Computed values

According to HSE06, TiVRhPt (space group Pmmm) has an average volume per atom of 14.2 A^3/atom.
At the r2SCAN level, NiPdAs6 (space group C2/m) shows an average volume per atom of 19.3 A^3/atom.
According to r2SCAN+rVV10, amorphous In-Sn-Zn-Si-O (cation ratio In:Sn:Zn:Si = 54:24:14:8) (remark: a learned potential made the glass) has a mass per unit volume of 6.33 g/cm^3.
At the HSE06 level, Si on Al's site next to a vacancy of Al in α-Al2O3 (space group R-3c) (remark: Si_Al–v_Al(+3) can rearrange into a lower defect; the host may rearrange around Si_Al–v_Al(+3); Si_Al–v_Al can rearrange into a lower defect) shows a net spin magnetic moment m_s at defect charge +3 of 3 μB.
At the r2SCAN+rVV10 shifted to the HSE06 gap level, Ag2InAsSe4 (space group P1) shows a calculated onset–gap separation (E_onset − E_gap) of 0.31 eV, a threshold energy for direct absorption of 10 per micrometer of 1.54 eV, an absorption coefficient at 589 nm from direct transitions of 21 per μm and an ideal solar cell efficiency for a 0.5 μm thick absorber with direct absorption only of 19.3 %.
According to r2SCAN+rVV10, Zr2Te3(2-1-13) (space group R-3) (top layer 2 Te, then Zr3Te (out of Zr3Te2) and 2 Te) has a work function Φ of 4.09 eV.
According to r2SCAN+rVV10, C18H24CuN2O12 (space group P-1) has a VB1–VB2 splitting in the spin channel of the VBM of 0.58 eV and an energy offset to the valence-band maximum of the other spin channel of 0.06 eV.
According to r2SCAN, Sc12Co6Sb (space group Im-3) has an abs(m_spin) on Co (SOC) of 0.67 μB and a total spin moment (SOC included) of 1.00 μB per formula unit.